Simulation summary

We ran r2SCAN with HSE06 band edges on a Ca-site vacancy in pectolite (Ca₂HNaO₉Si₃) (site 2i at 0.36 0.42 0.15) and found that its (-/2-) double acceptor level above the valence band is 2.95 eV and its (-/2-) double acceptor level below the conduction band is 3.81 eV.